compound	space group	system	method	remark	result	experiment
monoclinic AgAlP2Se6	No. 5	-	hybrid DFT (HSE06)	-	high-frequency dielectric constant 7.15; optical index n 2.67; birefringence δ 0.702; reflectivity below the band gap 0.208; optical polarizability 37.8 Å³ per formula unit	-
tetragonal LaFeGe	No. 109	-	r²SCAN+rVV10	not the ground state	formation enthalpy -0.41 eV per atom	-
2D heterostructure WSSe/HfS2	-	-	r²SCAN+rVV10	-	interface binding energy 15.86 meV/Å²; d_interlayer 3.451 Å; interface dipole (ID) -0.071 eV	-
triclinic C10H12N4O5S	No. 1	-	r²SCAN+rVV10	-	elastic tensor component C45 -3.2 GPa; elastic tensor component C46 -3.9 GPa; elastic tensor component C56 4.5 GPa	-
orthorhombic Tl2GeO3	No. 36	temp. 300 K	r²SCAN+rVV10	-	median mean free path of heat-carrying phonons 16 nm; thermal-conductivity-weighted median phonon group velocity 1.4 km s⁻¹; median phonon scattering time for heat-carrying modes 12 ps	-
zinc-blende BP	F-43m	-	diffusion Monte Carlo on cohesion (with LDA's fixed nodes)	-	E_coh (DMC) 5.17 eV per atom	cohesive energy = 5.2 eV per atom (zincblende)
Cs2RbAu3As2	R-3m	(0001) surface	r²SCAN+rVV10	-	valence band maximum below the vacuum level 2.31 eV	-
tetragonal NaAlSiO4	No. 82	lattice parameters set to AgAlSiO4 values	hybrid DFT (HSE06)	-	calculated energy band gap 6.61 eV	-